Q: What does r2SCAN give for RbCdInBr6 (P312)?
A: The average volume per atom is 36.9 Å^3/atom.

Task: estimate the r2SCAN+rVV10 result for C12H13N5O2 (P-1).
Answer: average volume per atom 9.0 Å^3/atom

Q: What does r2SCAN give for VHf3P4 (P3m1) (remark: doubtful)?
A: The lowest optical phonon frequency at Γ (imaginary shown as negative) is 85.71 cm-1.

Task: estimate the r2SCAN+rVV10 result for SnK2As2S6 (P-3) (at 300 K).
Answer: median heat-carrier speed in the most thermally conductive direction 1.7 km s⁻¹ and median lifetime of heat-carrying phonons along the direction of highest thermal conductivity 5.1 ps

Task: estimate the r2SCAN and HSE06 result for RuGaSbO6 (P42nm).
Answer: maximum polar LO phonon wavenumber 783 cm-1

Q: What does r2SCAN+rVV10 give for non-crystalline Si21.7Al12.2Li2.9O63.2 (remark: a learned potential made the glass; the cells have voids)?
A: The specific heat capacity in the harmonic approximation at 500 K is 1.01 kJ/(kg K) and the specific heat capacity in the harmonic approximation at 600 K is 1.08 kJ/(kg K).

Q: What does r2SCAN+rVV10 give for Bi-IV?
A: The imaginary dielectric function ε2 (interband only) at 3 eV is 14 and the imaginary dielectric function ε2 (interband only) at 5 eV is 2.9.

Task: estimate the HSE06 result for a substitutionally disordered alloy of Hf0.9Zr0.1Se3 (P21/m).
Answer: bandgap to the lowest conduction state at the zone-edge wave vector (0.5, 0, −0.5) 1.01 eV and bandgap to the lowest conduction state at the zone-edge wave vector (0, 0, 0.5) 1.34 eV

Q: What does r2SCAN+rVV10 shifted to the HSE06 gap give for C12H13NO8 (P-1)?
A: The refractive index extrapolated to infinite wavelength is 1.70, the ε∞ is 2.88, the optical constant n at 589 nm is 1.73, the birefringence Δn at long wavelengths is 0.277, the refractive-index anisotropy at 589 nm is 0.316 and the Abbe coefficient is 24.

Q: What does r2SCAN+rVV10 give for PbSe2 (I4/mcm) (remark: has imaginary modes; without LO-TO splitting)?
A: The highest phonon wavenumber at q = 0 (without LO–TO splitting) is 272 cm-1.

Q: What does r2SCAN+rVV10 give for SbSAt (Pnma)?
A: The calculated bandgap is 1.40 eV.

Task: estimate the r2SCAN+rVV10 result for non-crystalline Si38.9Y2.5O12.9N45.7 (remark: a learned potential made the glass).
Answer: volumetric mass density 3.122 g/cm³, E-modulus 215.808 GPa, average number of nearest neighbors per cation 4.130, average distance between bonded atoms 1.788 Å and E_form -1.487 eV per atom